Computed values

compound; space group; theory; result
IrNiCuAl; P4mm; GGA-PBEsol; "cell volume 49.12 Å³; number of formula units Z 1; volume per atom 12.28 Å³"
tetragonal Sr9Bi2Te6; P-4m2, tetragonal; r2SCAN+rVV10; "unit cell volume 653.0 Å³; number of formula units Z 1"
BaSr; Pm-3m; AM05; "unit cell volume 114.5 Å³; number of formula units Z 1"
TiNb2WCo2; I4mm; SevenNet-0 (machine-learned potential); unit cell volume (Z = 4) 361.9 Å³